DFT results

We ran HSE on Ga$_{Zn}$–Mg$_{Zn}$ in IGZO (P2/m, No. 10) (an ordered alloy) and found that its pair binding energy for Ga$_{Zn}^{1+}$ + Mg$_{Zn}^{0}$ -> (Ga$_{Zn}$–Mg$_{Zn}$)$^{1+}$ (energy cost of separating the pair) is 0.01 eV.
When AgCs$_3$O$_2$ (Pnnm, No. 58) is calculated with r2SCAN+rVV10, the effective hole mass along the crystallographic c axis is 2.1 m_e, the a-axis hole effective mass is 2.8 m_e and the b-axis hole effective mass is 3.0 m_e.
We ran r2SCAN shifted to the HSE06 gap + SOC on BiBr$_8$NaPb$_2$ (P2/m, No. 10) and found that its refractive index in the long-wavelength limit is 2.24, its high-frequency relative permittivity is 5.03, its index of refraction n for 589 nm light is 2.49, its Δn(λ → ∞) is 0.018, its birefringence at 589 nm is 0.089 and its energy at which direct absorption first reaches 1 per micrometre is 2.45 eV.
We ran r²SCAN on a lithium arsenide(10-11) slab (P6$_3$/mmc, No. 194) (Li termination above 2 Li) and found that its isotropic surface stress f (tensile positive) is 0.3 N/m.
When F on O's site in Y2WO6 (P212121) (site 4a at 0.08 0.84 0.03, in the growth that favours it most) is calculated with r2SCAN with HSE06 band edges, the formation energy ΔE$_f$ with the Fermi level at the center of the bandgap is -0.69 eV.
We ran r²SCAN on AlNY$_2$Zr (P4/mmm, No. 123) and found that its average interband contribution to Im(ε) in the 800–2500 nm range is 8.0.
We ran r²SCAN on a chalcopyrite cadmium germanium phosphide(1 1 0) slab and found that its surface energy per unit area is 0.72 J m⁻².
We ran r²SCAN on C$_2$LiN$_4$Y (Pbcn, No. 60) and found that its Bader partial charge averaged over Li sites is 0.92 e, its Bader partial charge averaged over Y sites is 2.23 e, its Bader partial charge averaged over C sites is 1.78 e and its Bader partial charge averaged over N sites is -1.68 e.
We ran GGA-PBEsol on a Fe$_{Mo}$ center in F$_6$MgMo (P-31c, No. 163) (1 in 6) and found that its density of states within about 0.4 eV of the Fermi energy is 0.449 states/eV per atom, its spin polarisation in the vicinity of the Fermi level is 90.49 %, its total spin moment m$_s$ of the cell is 14 Bohr magnetons and its highest spin moment of any atom is 4.074 Bohr magnetons.
When holes in Cd2Zn2Te3Se (C2) is calculated with r2SCAN + SOC, the maximum PF/τ at room temperature is 5.6 ×10¹⁰ W/(m K² s), the maximum PF/τ at 600 K is 17 ×10¹⁰ W/(m K² s) and the maximum PF/τ at 900 K is 32 ×10¹⁰ W/(m K² s).
When cubic ZnS(111)A grown on BaO$_2$H$_2$(001) is calculated with r2SCAN+rVV10, the work of separation is 1.03 J m⁻², the shortest film–substrate distance is 2.04 Å and the interface dipole potential step ΔV is 2.05 eV.
We ran PET-MAD-S 1.6 (machine-learned potential) on La$_4$N$_3$ (Pm-3m, No. 221) and found that its B$_0$ is 97 GPa.